First-principles data

Mn3O5F in C2/m / r2SCAN+U / energy above hull (E_hull): 40 meV atom⁻¹ / density of states at the Fermi level: 0.14 per eV per atom / band-structure Sommerfeld coefficient γ_band: 3.06 mJ/(mol K²) / crystallographic density Dx: 4.96 g/cm3
Sr2Pd5Ga5 in Pmmm, no. 47 / DFT (r2SCAN) / energy above hull (E_hull): 84 meV atom⁻¹ / cohesive energy (E_coh): 3.87 eV/atom / density of states at the Fermi level: 0.43 per eV per atom / band-structure Sommerfeld coefficient γ_band: 12.2 mJ/(mol K²) / crystallographic density Dx: 7.84 g/cm3